DFT results

crystal, symmetry, system, theory, remark, result
Ti2Ta3Nb, P21/m, -, r²SCAN, -, plasma frequency 3.75 eV; rms band velocity at the Fermi level 2.65 ×10⁵ m/s; figure of merit ρ_0λ 10.1 ×10⁻¹⁶ Ω m²; smallest principal plasma frequency 2.80 eV; plasma frequency along the direction where it is highest 4.97 eV; resistivity–mean free path product along the best axis 5.95 ×10⁻¹⁶ Ω m²
KNd2NbO6, "C2/m, No. 12", -, r²SCAN, -, mean atomic volume 15.2 Å^3/atom
Na2CuAg3Cl6, "C2, No. 5", (100)-plane biaxial strain: -3.6%, PBEsol, -, frequency of the lowest Γ-point optical mode (negative values denote imaginary frequencies) 17.41 1/cm
Ce6O5N, "C2/m, No. 12", -, HSE06, -, magnitude of the largest Ce magnetic moment within atomic spheres 0.93 μB
Ta6Nb, "R-3, No. 148", (32-51) surface, r²SCAN, -, work function φ 4.24 eV
RbKCrO3, "P-1, No. 2", -, r2SCAN+U, -, electron DOS mass m_de 3.1 m_0; effective conduction band density of states (300 K) 1.4e+20 cm⁻³; energy offset of the next same-spin conduction band 0.11 eV; exchange splitting between the conduction band minima of the two spin channels 0.93 eV; effective mass of a hole (m*_h) 12 m_0; valence-band density-of-states effective mass 7.9 m_0
Ba2SrAu2Al2O5, "I4/mmm, No. 139", -, G0W0 from r2SCAN (with r2SCAN's spin-orbit coupling added), -, "calculated smallest direct gap from G0W0 with spin-orbit coupling 1.89 eV; calculated direct QP gap minus fundamental QP gap (G_0W_0, SOC included) 0.22 eV"
Rh2GeAs, P21/m, -, r²SCAN, -, Rh-4d N(E_F) per eV per Rh atom 0.18; Ge-4s N(E_F) per eV per Ge atom 0.016; Ge-4p N(E_F) per eV per Ge atom 0.096; As-4s N(E_F) per eV per As atom 0.032; As-4p N(E_F) per eV per As atom 0.14
zinc blende SiGe, "F-43m, No. 216", "As on the Si site complexed with P on the Ge site, chemically ordered alloy", HSE06, As_Si–P_Ge can rearrange into a lower defect, binding energy E_b for As_Si⁺ + P_Ge⁺ + e⁻ ⇌ (As_Si-P_Ge)⁺ (positive if bound) 0.04 eV; binding energy E_b for As_Si⁺ + P_Ge⁺ + 2 e⁻ ⇌ (As_Si-P_Ge)⁰ (positive if bound) 0.58 eV
Cu2HgSiSe4, "I-42m, No. 121", (001)-plane biaxial strain: -3%, PBEsol+D3(BJ), -, "strain energy 9.000 meV atom⁻¹; average in-plane normal stress (+ tensile, − compressive) -2.272 GPa"
GdRhSi3, I4mm, -, PBEsol, -, ρ (I ∥ a) at 300 K 29 μΩ-cm; c-axis resistivity at 300 K 47 μΩ-cm
interface between CuTe and Si (001), -, -, r2SCAN with HSE06 band edges, this method failed its lab check, Schottky barrier to the conduction band 0.15 eV; Schottky barrier to the valence band 0.97 eV